When a (111)-oriented surface of Li2PtCu in Fm-3m, no. 225 is calculated with r2SCAN meta-GGA, the surface energy is 1.15 J/m2.